formula  symmetry  theory  result
MgCoP2O7  P-1  r2SCAN+U  quadrupole coupling size (Co) 79.9 MHz; highest NQR line (Co) 15.7 MHz
NdZnTl  P6_3/mmc  r2SCAN  bulk modulus 66 GPa